DFT results

According to DFT (r2SCAN), Ga₄In₃Zn₂ [No. 2] has a bulk modulus B of 41 GPa.

According to DFT (r2SCAN), Mn-site Re (Re_Mn) (site 1 of 2) in Mn₃RhTi₄ [No. 47] (1 in 12) (remark: doubtful) has a substitution energy of -0.5 eV.

According to DFT (r2SCAN), B₆Ta₂Ti₃ [No. 65] has a principal EFG component Vzz at the Ta site of 9.10 ×10²¹ V/m², a tantalum electric field gradient (EFG) asymmetry parameter of 0.93, a magnitude of the Ta quadrupole coupling constant of 698 MHz and a frequency of the uppermost Ta NQR line of 136 MHz.

According to r2SCAN+rVV10, NaNbS₆ [No. 9] has a cell volume per atom of 21 Å3/atom.

According to DFT (r2SCAN), full-Heusler AlCrRu₂ has a free-carrier plasma energy without interband screening of 2.59 eV, a lowest-energy plasmon of 20.11 eV, a solar absorptance αs (opaque) of 40 %, a visible light transmittance of a 10 nm film of 10 % and an average interband ε₂ between 800 and 2500 nm of 23.

According to DFT (r2SCAN), the (100) face of InO₈P₂Sc [No. 119] (outermost layer 2 O, subsurface ScInP₂O₄, from the bulk band edges) has a VBM depth below vacuum of 8.3 eV.

According to DFT-PBEsol, N₂Zr₃ [No. 166] (at 3 GPa) has a min. optical phonon freq. at Γ (imag. as negative) of 95.49 1/cm.

According to r2SCAN+rVV10, Fm-3m LiI(100) on Pnma SrCaGe(001), fit 2 has a work of separation of 0.590 J/m2, a shortest interfacial contact distance of 2.53 Å and an interface dipole potential step ΔV of -0.166 eV.

At the DFT (r2SCAN) level, AgAl₇ [No. 12] shows an e-ph coupling constant of 0.425 and an electron mean free path (EMFP) at 300 K of 14.10 nm.

According to DFT (r2SCAN), Ag₂Ga₂S₃Te [No. 5] has a formation energy per atom of -0.5 eV per atom.

At the r2SCAN+rVV10 level, rock salt-structured MgO (110) covered by RuAl (110) (remark: this method failed a lab check: a work of adhesion's change between two substrates) shows a work of separation of 2.23 J/m2, a W_adh (upper limit 2 × metal surface energy) of 2.23 J/m2 and an angle of contact of 100 °.

At the r2SCAN+rVV10 level, C₁₄H₁₅NO₃S [No. 4] shows a bulk modulus B of 12 GPa.

According to r2SCAN+U, NiNpO₆Y [No. 163] has a dNN(Np–O) of 2.01 Å, a dNN(Ni–O) of 2.07 Å and a dNN(Y–O) of 2.28 Å.

According to hybrid DFT (HSE06), an O-site vacancy (V_O) in quartz (silicon(IV) oxide) [No. 154] (remark: at or just beyond a band edge in HSE06) has a (-/2-) double acceptor level above the valence band of 8.12 eV and a (-/2-) double acceptor level below the conduction band of -0.34 eV.

At the r2SCAN+rVV10 level, BaMnSe₃Sr [No. 62] (at 300 K) shows a cubic force at classical thermal amplitudes (% of harmonic) of 21, a four-phonon percentage of the total scattering rate of heat-carrying phonons of 10 and a 100 × κC/(κP + κC) of 11.

According to DFT (r2SCAN), MgSO₄·H₂O [No. 15] has an elastic stiffness constant C44 of 31.7 GPa, an elastic stiffness constant C55 of 46.8 GPa, an elastic stiffness constant C66 of 32.5 GPa, an elastic stiffness constant C15 of -29.7 GPa, an elastic stiffness constant C25 of -9.1 GPa and an elastic stiffness constant C35 of -8.0 GPa.

At the DFT (r2SCAN) level, La₂PPd₂Sn [No. 187] shows a bulk modulus B of 88 GPa.

According to SOGGA, a 2D slab of uranium difluoride dioxide [No. 166] (4 layers) has a direction-averaged hole mass mh (harmonic mean) of 4.773 m_0.

At the PBEsol+DMFT level, PdPtSi [No. 216] shows a calculated electronic band gap of 0.0 eV.

According to r2SCAN+rVV10, RbSSe₂Sn [No. 2] (at 300 K) has a lattice thermal conductivity along the a axis within a single 100 nm grain of 0.88 W m-1 K-1, a b-axis lattice thermal conductivity of a single 100 nm grain of 0.36 W m-1 K-1 and a c-axis lattice thermal conductivity of a single 100 nm grain of 0.61 W m-1 K-1.

According to DFT (r2SCAN), AlGaMgSSeTe₂ [No. 1] (+1.5% biaxial strain in the (010) plane) (remark: without LO-TO splitting) has a highest phonon wavenumber at q = 0 (without LO–TO splitting) of 395 1/cm.

According to LAK, Au₃CuNi₈ [No. 187] has a D(E) averaged from about 0.4 eV below to about 0.4 eV above EF of 0.939 states/eV per atom, a spin polarization near the Fermi level of -68.94 % and a largest local magnetic moment (spin contribution) of 0.988 μB.

At the DFT (r2SCAN) level, S₂Se₃Te₂Zn₇ [No. 160] shows a min. optical phonon freq. at Γ (imag. as negative) of 28.19 1/cm, a lattice thermal conductivity (κxx + κyy + κzz)/3 at 300 K of 8.969 W m-1 K-1, an in-plane (⊥ c) lattice thermal conductivity at 300 K of 9.790 W m-1 K-1 and a direction-averaged lattice contribution to the thermal conductivity at 300 K with every element isotopically pure of 9.277 W m-1 K-1.

According to DFT (r2SCAN), petalite (AlLiO₁₀Si₄) has an average Bader volume per Li atom of 3.0 Å3, an average Bader volume per Al atom of 3.5 Å3, an average Bader volume per Si atom of 2.7 Å3 and an average Bader volume per O atom of 19.0 Å3.